Calculated properties

Calculations on HfTaHgC (R3m) with DFT-PBEsol yield a bulk modulus K of 170 GPa. With DFT-r2SCAN, we obtain for Sc4RuGa12 (No. 229) a bulk modulus K of 97 GPa. With r2SCAN+U shifted to the HSE06 gap, we obtain for MnCr2Ti3(PO4)6 (No. 1) a refractive index at 589 nm for light polarized at 57° to a of 1.50, a refractive index for 589 nm light polarised at an angle of 15° to the b-axis of 1.82 and a n at 589 nm along the indicatrix axis 27° from the crystallographic c axis of 1.84. With r2SCAN+U+rVV10, we obtain for AgMnBr5 (P1) a volume of 29.3 A^3/atom. Calculations on FeRh3Ga2 (No. 164) with DFT-r2SCAN yield a bulk modulus K of 216 GPa. With r2SCAN+U, we obtain for BiCuCr2O8 (No. 119) a magnitude of the Cu quadrupole coupling constant of 1.74 MHz and a highest-frequency Cu NQR line of 0.870 MHz. With DFT-r2SCAN, we obtain for Rh2AuIn (P4/mmm) an ε2^inter(0.5 eV) of 48, an ε2^inter(0.75 eV) of 36, an ε2^inter(1 eV) of 38, an ε2^inter(1.25 eV) of 32, an ε2^inter(1.5 eV) of 28 and an ε2^inter(2 eV) of 20. Calculations on Ca3Pt4Ga4 (No. 217) with DFT-r2SCAN yield a Bader partial charge averaged over Ca sites of 1.44 e, a Bader partial charge averaged over Pt sites of -1.37 e and a Bader partial charge averaged over Ga sites of 0.29 e. With DFT-r2SCAN, we obtain for YAl6 (No. 125) a number of interstitial electrons per formula unit of 0.60. With DFT-r2SCAN, we obtain for Ti3AuAl2 (P4/mmm) a reflectance at 450 nm of 51 %, a reflectance at 550 nm of 51 %, a reflectance at 633 nm of 51 % and a reflectance at 650 nm of 51 %. Calculations on Sr2Sn2AsP (P4mm) with r2SCAN+rVV10 yield a L* value of 71, a CIELAB a* of -2, a CIE b* of 12 and a CIE 1976 a,b chroma of 12. Calculations on La5NiFe4O15 (No. 12) with r2SCAN+U yield a shortest Fe–O bond length of 1.95 Å, a shortest Ni–O bond length of 1.97 Å and a shortest La–O bond length of 2.38 Å. Calculations on MgTiWO6 (No. 163) with DFT-r2SCAN yield an E(VB) − E(VB−1) of 0.01 eV. With DFT-r2SCAN, we obtain for hexagonal strontium aluminate (No. 173) (at 600 kelvin) a cubic-to-harmonic force ratio in percent at classical thermal displacements of 21, a four-phonon percentage of the total scattering rate of heat-carrying phonons of 23 and a 100 × κC/(κP + κC) of 73. With DFT-r2SCAN, we obtain for TiCuGeSi (No. 129) a plasma frequency of 3.88 eV, an rms band velocity at the Fermi level of 4.15 ×10⁵ m/s, a ρλ of 14.5 ×10⁻¹⁶ Ω m², a minimum plasma energy ħω_p of 3.32 eV, a largest principal plasma frequency of 4.14 eV and a product of resistivity and electron mean free path along the most favourable axis of 13.1 ×10⁻¹⁶ Ω m². Calculations on MgInGaTe4 (No. 82) with r2SCAN+rVV10 shifted to the HSE06 gap yield a calculated absorption onset relative to the band gap of 0.05 eV, a direct optical absorption onset E_onset at 10 μm⁻¹ of 2.67 eV, a 589 nm absorption coefficient due to k-conserving transitions of 0.00 per μm and a theoretical maximum power conversion efficiency of a 0.5 μm thick solar cell from direct absorption of 18.1 %. With DFT-r2SCAN, we obtain for Sc3FeC3 (Cmcm) a mean Bader atomic volume of scandium of 10.2 Å³, a mean Bader atomic volume of iron of 14.9 Å³ and a mean Bader atomic volume of carbon of 15.3 Å³. Calculations on Ba2CuAg (No. 26) with DFT-r2SCAN yield a volume of 34.1 A^3/atom. With DFT-r2SCAN, we obtain for a 2D slab of WMo2S5Te (No. 8) (layer count 1) (remark: doubtful) an E_vac − E_CBM of 3.69 eV. With DFT-r2SCAN, we obtain for VSi2 (vanadium disilicide) (No. 70) a second-order elastic constant C11 of 444 GPa, a second-order elastic constant C12 of 39.2 GPa, a second-order elastic constant C13 of 112 GPa, a second-order elastic constant C22 of 309 GPa, a second-order elastic constant C23 of 108 GPa and a second-order elastic constant C33 of 427 GPa. Calculations on Sr2N2H (No. 15) with BEEF-vdW yield an electronic density of states near the Fermi level (within about 0.4 eV) of 0.439 states/eV per atom. With DFT-r2SCAN, we obtain for RbAm(CO3)2 (No. 15) a 300 K effective density of valence-band states NV of 2.8e+20 cm^-3, an energy separation to the next valence band of the same spin of 0.00 eV and an energy offset to the valence-band maximum of the other spin channel of 1.62 eV. Calculations on the random-alloy phase of (MoxTa1−x)2B (x = 0.25) (No. 140) with DFT-r2SCAN (remark: The cell didn't keep the structure that is given, since the atoms of one kind of site moved 0.24 Å together, so its values are those of a distorted form) yield a volume of 13.2 A^3/atom. Calculations on SrTaSO7 (No. 2) with DFT-r2SCAN yield a maximum local magnetic moment of 0.56 μB, a magnetisation μ0M of 0.00 T and a lowest energy among non-FM spin configurations, referenced to FM of -9 meV per magnetic atom. With r2SCAN+rVV10, we obtain for I4/mmm In(101) on I-42d AgAlS2(101) (remark: this method failed a lab check: work of separation) a separation work of 0.84 J/m^2. With DFT-r2SCAN, we obtain for Sc7HfZr4 (No. 10) a shortest Sc–Zr bond length of 2.86 Å, a first-neighbor distance r(Zr–Zr) of 2.87 Å, a first-neighbor distance r(Sc–Sc) of 2.95 Å and a shortest Sc–Hf bond length of 3.19 Å. Calculations on holes in ThAgPO (P4/nmm) with HSE06 + spin-orbit coupling yield a thermopower at 900 K for a doping level of 1e+18 cm⁻³ of 8 μV/K, a thermopower at 900 K for a doping level of 1e+19 cm⁻³ of 235 μV/K and a thermopower at 900 K for a doping level of 1e+20 cm⁻³ of 155 μV/K. Calculations on Mn5B3 (No. 140) with DFT-r2SCAN yield a formation enthalpy of -0.31 eV/atom. With DFT-PBEsol, we obtain for Na4TlI5 (Immm) a mh* (harmonic average over directions) of 0.592 m0, a Voigt–Reuss–Hill shear modulus of 8.26 GPa, a Young's modulus (Voigt–Reuss–Hill average) of 21.32 GPa, a ν (Hill average) of 0.291 and a longitudinal acoustic velocity (polycrystalline average) of 2.508 km s⁻¹. When GeSe2 (amorphous) is measured, the density is 4.22 g/cm³. Calculations on GeSe2 (germanium diselenide) (No. 164) with optB86b-vdW yield a density of 5.56 g/cm^3, an E_compound − E_competing phases of 79 meV/atom and a Fermi-level density of states of 0.33 per eV per atom. Calculations on Sr2Ag3In6 (No. 189) with DFT-r2SCAN yield a width of the photon-energy range with hyperbolic dispersion of 0.00 eV and an average interband dielectric loss factor ε″ over the 800–2500 nm band of 49. With DFT-r2SCAN, we obtain for La6YMg5 (No. 65) an ε2^inter(3 eV) of 9.2 and an ε2^inter(5 eV) of 3.6.